Calculated properties

Compound	Symmetry	Theory	Result
CaCu2P	I-4m2	HSE06	volume of the unit cell (8 atoms) 149.0 Å³
AgBa2Hf4LaO12	Pm	r²SCAN	volume of the unit cell (Z = 1) 279.8 Å³; volume per atom 13.99 Å³